Formula  Space group  Functional  HSE06 barrier height min(Φe, Φh) from TiO2 (rutile) [eV]  HSE06 hole injection barrier from rutile TiO2 [eV]  ΔEc vs rutile TiO2 (HSE06, most stable face) [eV]
Cd2Mg2Te3Se(11-1)  No. 5  band alignment (HSE06, as a correction to r²SCAN+rVV10)  -2.18  -2.18  1.12